DFT results

Cu1 In3 P2 Te2 (No. 115), F_{Te}, under the most favorable growth conditions for the defect by r²SCAN+rVV10 with HSE06 band edges => midgap formation energy 1.36 eV
La2 O1 S2 (No. 72) by PBEsol => minimum optical phonon frequency ω_min at the Γ point (imaginary modes negative) 89.77 cm-1
AgCd2InSe4 (I-42m) by r²SCAN+rVV10 => distance to the convex hull 1 meV/atom, cohesive energy 3.02 eV atom⁻¹, mass per unit volume 5.66 g cm⁻³
MgCd4S5 (I-4), Al on Mg's site, in the growth that favours it most by r²SCAN+rVV10 with HSE06 band edges => midgap formation energy -0.83 eV
CrNiPt3 (Cmcm) by r²SCAN with spin–orbit coupling => chromium orbital moment m_orb for S ∥ a 0.097 μB, m_L(Cr) with spins along the c direction 0.089 μB
I4/mmm In(101) on P63mc CdBr2(0001) [4H polytype] by r²SCAN+rVV10 => shortest interatomic distance across the interface 3.70 Å, potential step due to the interface dipole -0.06 eV
rhombohedral indium monoselenide (0001)/orthorhombic TiP2S6(110) by r²SCAN+rVV10 with HSE06 band edges => valence band lineup (InSe measured from TiP2S6) 1.33 eV, conduction band lineup (InSe measured from TiP2S6) 0.130 eV
Mo1 Nb1 Si1 (No. 62) by r2SCAN => imaginary part of the interband dielectric function at 0.5 eV 87, imaginary part of the interband dielectric function at 0.75 eV 52, imaginary part of the interband dielectric function at 1 eV 36, imaginary part of the interband dielectric function at 1.25 eV 27, imaginary part of the interband dielectric function at 1.5 eV 27, imaginary part of the interband dielectric function at 2 eV 23
CaNi2O4 (P2/c) by r²SCAN+U => root-mean-square displacement of Ca along one axis at 298 K 0.080 Å, root-mean-square displacement of Ni along one axis at 298 K 0.061 Å, root-mean-square displacement of O along one axis at 298 K 0.078 Å
CaSnV2O8 (C2/m) by r2SCAN => mean atoms-in-molecules (AIM) basin volume for Ca 12.4 Å^3, mean atoms-in-molecules (AIM) basin volume for Sn 9.8 Å^3, mean atoms-in-molecules (AIM) basin volume for V 7.7 Å^3, mean atoms-in-molecules (AIM) basin volume for O 16.4 Å^3
Sc6InGaB2 (Fm-3m) by r2SCAN => magnetic moment per atom 0.00 μB/atom
Ca2 Ge3 O8 (No. 12) by GW (G0W0@r²SCAN) => computed bandgap energy 5.89 eV
211 MAX phase vanadium aluminum carbide, +1.5% axial strain in the [1-100] direction by PBEsol => average volume per atom 11.8 Å3/atom
MgMnTi(PO4)3 (Cc) by HSE06 => computed E_g^dir 2.79 eV
ordered Mg0.5Cd0.5Se (No. 26), temperature: 300 K by r²SCAN+rVV10 => single-grain lattice thermal conductivity κ_l (a axis, 100 nm grain) 3.6 W/(m·K), phonon thermal conductivity in the b direction inside one 100 nm grain 2.5 W/(m·K), c-axis κ_ph within one 100 nm crystallite 2.7 W/(m·K)
monoclinic aluminum niobate (No. 12), H_{i} by HSE06 => (1+/0) charge transition level above the VBM 4.01 eV, (1+/0) charge transition level below the CBM 0.66 eV, (0/1-) charge transition level above the VBM 4.33 eV, (0/1-) charge transition level below the CBM 0.34 eV